With r2SCAN, we obtain for trigonal V2O (P-3m1) a cell volume (Z = 1) of 31.32 Å³ and a volume per atom of 10.44 Å³.
With PBEsol, we obtain for tetragonal Sc2V2NiAg (P4/mmm) a cell volume of 95.48 Å³ and a number of atoms in the cell of 6.